DFT results

Formula  Space group  Theory  Result
triclinic Ba₄YPu₃O₁₂  P-1  r2SCAN+U  mean net atomic charge of Ba from Bader analysis 1.58 e; mean net atomic charge of Y from Bader analysis 2.21 e; mean net atomic charge of Pu from Bader analysis 2.44 e; mean net atomic charge of O from Bader analysis -1.32 e
MgRuSi  P4/nmm  DFT (r2SCAN)  mean net atomic charge of Mg from Bader analysis 1.59 e; mean net atomic charge of Ru from Bader analysis -1.33 e; mean net atomic charge of Si from Bader analysis -0.26 e
rhombohedral TlAg(BF₄)₂  R-3  DFT (r2SCAN)  mean net atomic charge of Tl from Bader analysis 0.94 e; mean net atomic charge of Ag from Bader analysis 0.86 e; mean net atomic charge of B from Bader analysis 2.52 e; mean net atomic charge of F from Bader analysis -0.85 e
TaCo3Zn2  Cmmm  DFT (r2SCAN)  mean net atomic charge of Ta from Bader analysis 1.12 e; mean net atomic charge of Co from Bader analysis -0.43 e; mean net atomic charge of Zn from Bader analysis 0.09 e
triclinic C₁₈H₂₄O₂  P-1  r2SCAN+rVV10  mean net atomic charge of C from Bader analysis 0.10 e; mean net atomic charge of H from Bader analysis 0.02 e; mean net atomic charge of O from Bader analysis -1.16 e
tetragonal SrYRu₂Si₂  P4mm  DFT (r2SCAN)  mean net atomic charge of Sr from Bader analysis 1.30 e; mean net atomic charge of Y from Bader analysis 1.52 e; mean net atomic charge of Ru from Bader analysis -1.06 e; mean net atomic charge of Si from Bader analysis -0.35 e
Sr3AgBiO6  R-3c  DFT (r2SCAN)  mean net atomic charge of Ag from Bader analysis 0.52 e; mean net atomic charge of Sr from Bader analysis 1.61 e; mean net atomic charge of Bi from Bader analysis 2.49 e; mean net atomic charge of O from Bader analysis -1.31 e
tetragonal Ca₃LaTe₄  I4/mmm  r2SCAN+rVV10  mean net atomic charge of Ca from Bader analysis 1.45 e; mean net atomic charge of La from Bader analysis 1.60 e; mean net atomic charge of Te from Bader analysis -1.48 e